{"compound": "Ag2KAsO4", "space_group": "I-42m", "method": "DFT-r2SCAN", "volume of the conventional unit cell (Z = 2) [Å³]": 244.6}
{"compound": "Pd8Y2As", "space_group": "P4/mmm", "method": "DFT-r2SCAN", "volume of the conventional unit cell (11 atoms) [Å³]": 186.7}
{"compound": "Cu3Ti5", "space_group": "P4/mmm", "method": "DFT-HSE06", "volume of the conventional unit cell [Å³]": 120.6, "number of atoms in the cell": 8}
{"compound": "calcium magnesium nitride (CaMg2N2)", "space_group": "P-3m1", "method": "PET-OMAD-S (machine-learned potential)", "volume of the conventional unit cell (Z = 1) [Å³]": 65.21}
{"compound": "Pt4Pd2Si3", "space_group": "I-4m2", "method": "DFT-PBE", "volume of the conventional unit cell (18 atoms) [Å³]": 283.5, "volume per atom [Å³]": 15.75}
{"compound": "Al5P4Sb", "space_group": "Imm2", "method": "GFN1-xTB (tight binding)", "volume of the conventional unit cell (20 atoms) [Å³]": 439.0}
{"compound": "Al3Mo3Nb2TaTi3", "space_group": "Cmm2", "method": "GAM", "volume of the conventional unit cell (24 atoms) [Å³]": 392.7}
{"compound": "InBP2", "space_group": "P3m1", "method": "PET-OMAD-S (machine-learned potential)", "volume of the conventional unit cell [Å³]": 70.42, "number of atoms in the cell": 4}
{"compound": "ZrHfC2", "space_group": "P4/mmm", "method": "MACE-MPA-0 (machine-learned potential)", "volume of the conventional unit cell [Å³]": 51.58, "number of atoms in the cell": 4}
{"compound": "TaVSi2", "space_group": "P-6m2", "method": "MACE-MPA-0 (machine-learned potential)", "volume of the conventional unit cell (4 atoms) [Å³]": 79.76}
{"compound": "Ti2W3Ta2", "space_group": "R-3m", "method": "BEEF-vdW", "volume of the conventional unit cell (hexagonal axes) [Å³]": 351.9, "number of formula units Z": 3, "volume per atom [Å³]": 16.76}
{"compound": "Hf2OsIn", "space_group": "P4/mmm", "method": "DFT (LDA)", "volume of the conventional unit cell (4 atoms) [Å³]": 74.51}
{"compound": "Ni2MoP2", "space_group": "P-3m1", "method": "MACE-MPA-0 (machine-learned potential)", "volume of the conventional unit cell [Å³]": 65.17, "number of formula units Z": 1}
{"compound": "ScB5N6", "space_group": "P3m1", "method": "r2SCAN+D3(BJ)-ATM+SOC", "volume of the conventional unit cell [Å³]": 127.1, "number of formula units Z": 1}
{"compound": "MoTa", "space_group": "Pm-3m", "method": "DFT-PBEsol", "volume of the conventional unit cell [Å³]": 32.68, "number of atoms in the cell": 2}
{"compound": "Na2BeSnP2", "space_group": "P3m1", "method": "DFT-r2SCAN", "volume of the conventional unit cell [Å³]": 128.0, "number of atoms in the cell": 6}
{"compound": "FeNb3", "space_group": "Pm-3n", "method": "DFT-PBE", "volume of the conventional unit cell [Å³]": 131.3, "number of atoms in the cell": 8}
{"compound": "AuCsSiS3", "space_group": "C2/m", "method": "r2SCAN+rVV10", "volume of the conventional unit cell (24 atoms) [Å³]": 671.3}
{"compound": "Al8Zn5Mo", "space_group": "I-4m2", "method": "DFT-r2SCAN", "volume of the conventional unit cell (28 atoms) [Å³]": 453.6}
{"compound": "BaCa2F6", "space_group": "Immm", "method": "DFT-r2SCAN", "volume of the conventional unit cell [Å³]": 278.2, "number of formula units Z": 2}
{"compound": "Ag2KP", "space_group": "P4/nmm", "method": "r2SCAN+rVV10", "volume of the conventional unit cell (Z = 2) [Å³]": 201.4}
{"compound": "InMn3Ti3As", "space_group": "Amm2", "method": "PET-OMat-S (machine-learned potential)", "volume of the conventional unit cell [Å³]": 245.8, "number of atoms in the cell": 16}
{"compound": "HfSe3", "space_group": "P21/m", "method": "r2SCAN+rVV10", "volume of the conventional unit cell [Å³]": 188.9, "number of formula units Z": 2, "volume per atom [Å³]": 23.61}
{"compound": "Sc2AsTe", "space_group": "P63/mmc", "method": "PET-OMat-S (machine-learned potential)", "volume of the conventional unit cell [Å³]": 183.9, "number of atoms in the cell": 8, "volume per atom [Å³]": 22.99}